First-principles data

## Ba2MgReN4 (No. 11)
r2SCAN meta-GGA results
Vzz at the Mg nucleus: 0.26 ×10²¹ V/m²
magnesium electric field gradient (EFG) asymmetry parameter: 0.10
magnitude of CQ(Mg): 1.23 MHz
highest-frequency Mg NQR line: 0.368 MHz
Vzz at the Re nucleus: -3.94 ×10²¹ V/m²
rhenium electric field gradient (EFG) asymmetry parameter: 0.68

## Li3Ni2SbO6 (No. 12)
r²SCAN+U results
Vzz at the Ni nucleus: 0.56 ×10²¹ V/m²
nickel electric field gradient (EFG) asymmetry parameter: 0.36
magnitude of CQ(Ni): 2.18 MHz
highest-frequency Ni NQR line: 1.11 MHz
Vzz at the Sb nucleus: -2.55 ×10²¹ V/m²
antimony electric field gradient (EFG) asymmetry parameter: 0.83